At the HSE06+D3 level, CaGaF5 in C2/c shows a formation energy of -3.38 eV/atom. According to r²SCAN, RuTeSe in P213 has a formation energy of -0.45 eV/atom. At the r²SCAN level, Ga3In6KPt2 in P6/mmm shows a formation energy of -0.42 eV/atom. According to PBEsol, CN2Nb2V in I4mm has a formation energy of -0.94 eV/atom. At the PBE level, LaUO4 in C2/c shows a formation energy of -3.40 eV/atom. According to r2SCAN+rVV10, CrCsH3 in I4/mcm has a formation energy of -0.07 eV/atom. At the r2SCAN+rVV10 level, NaGaBr4 in P212121 shows a formation energy of -1.25 eV/atom. At the r2SCAN+rVV10 level, Al2SrTe4 in I422 shows a formation energy of -0.99 eV/atom. According to PBEsol, ordered Ge0.5Sn0.5C in P-4m2 has a formation energy of 0.62 eV/atom. At the r2SCAN+rVV10 level, CdCsI3 in Pnma shows a formation energy of -1.13 eV/atom. According to r²SCAN, L12 Pd3Sn in Pm-3m (remark: doubtful: it includes the strain energy of another functional's geometry) has a formation energy of -0.49 eV/atom. At the r²SCAN level, AuN3Tm5 in P4/mmm shows a formation energy of -1.56 eV/atom.